First-principles data

Crystal, Symmetry, Method, Result
ZnIr2S4, Fd-3m, r²SCAN, conduction-band Fröhlich electron–phonon coupling constant 0.147; polaron binding energy E_pol (electron) 3.3 meV; e⁻ polaron eff. mass 0.43 mₑ; Fröhlich α (holes) 0.283; polaron binding energy for holes 6.5 meV; hole polaron effective mass 1.4 mₑ
Ba2V2O7, P-1, r²SCAN, conduction-band Fröhlich electron–phonon coupling constant 17.3; Fröhlich α (holes) 8.97; average LO phonon energy 45 meV